Simulation summary

Au6Al in R-3 / optB86b-vdW / unit cell volume (hexagonal axes) 363.1 Å³ / number of formula units Z 3
HfNb2SnO8 in P-4m2 / PBE / unit cell volume 140.4 Å³ / number of formula units Z 1 / volume per atom 11.70 Å³
PTe3 in R-3m / r²SCAN+rVV10 / unit cell volume (hexagonal axes) 720.7 Å³ / number of formula units Z 6
Zr3Pd2Si4 in C2/m / PBEsol / unit cell volume (18 atoms) 294.0 Å³ / volume per atom 16.33 Å³
SrAg5 in P6/mmm / AM05 / unit cell volume (Z = 1) 125.8 Å³
C9H17B10NO in P-1 / r²SCAN+rVV10 / unit cell volume (76 atoms) 701.5 Å³
Mg3HgO4 in Cmmm / MACE-MPA-0 (machine-learned potential) / unit cell volume 176.0 Å³ / number of formula units Z 2
K2HfWO6 in Fm-3m / LDA / unit cell volume (Z = 4) 499.2 Å³ / volume per atom 12.48 Å³